Compound & Symmetry & Case & Method & Result \\
\hline
tetragonal SrTa$_{2}$O$_{6}$ & P4/mmm & n-type conduction & HSE06 + spin-orbit coupling & peak τ-scaled power factor σS²/τ at room temperature 6.9 ×10¹⁰ W/(m K² s); peak τ-scaled power factor σS²/τ at 600 K 20 ×10¹⁰ W/(m K² s); peak τ-scaled power factor σS²/τ at 900 K 34 ×10¹⁰ W/(m K² s) \\
CuGeIrS4 & Imma & electrons & HSE06 + spin-orbit coupling & peak τ-scaled power factor σS²/τ at room temperature 3.2 ×10¹⁰ W/(m K² s); peak τ-scaled power factor σS²/τ at 600 K 11 ×10¹⁰ W/(m K² s); peak τ-scaled power factor σS²/τ at 900 K 22 ×10¹⁰ W/(m K² s) \\
CaLa2O4 & Pnma & holes & r2SCAN + spin-orbit coupling & peak τ-scaled power factor σS²/τ at room temperature 7.6 ×10¹⁰ W/(m K² s); peak τ-scaled power factor σS²/τ at 600 K 11 ×10¹⁰ W/(m K² s); peak τ-scaled power factor σS²/τ at 900 K 14 ×10¹⁰ W/(m K² s) \\
α-Sn2P2O7 & P21/c & electrons & HSE06 + spin-orbit coupling & maximum PF/τ at room temperature with a Seebeck coefficient of at least 100 μV/K in magnitude 8.4 ×10¹⁰ W/(m K² s) \\
Sr4Hf3TiO12 & P-1 & holes & HSE06 + spin-orbit coupling & peak τ-scaled power factor σS²/τ at room temperature 24 ×10¹⁰ W/(m K² s); peak τ-scaled power factor σS²/τ at 600 K 42 ×10¹⁰ W/(m K² s); peak τ-scaled power factor σS²/τ at 900 K 49 ×10¹⁰ W/(m K² s) \\
trigonal Ba$_{3}$Ge$_{6}$O$_{12}$N$_{2}$ & P$\bar{3}$ & hole transport & r2SCAN + spin-orbit coupling & peak τ-scaled power factor σS²/τ at room temperature 10 ×10¹⁰ W/(m K² s); peak τ-scaled power factor σS²/τ at 600 K 13 ×10¹⁰ W/(m K² s); peak τ-scaled power factor σS²/τ at 900 K 13 ×10¹⁰ W/(m K² s) \\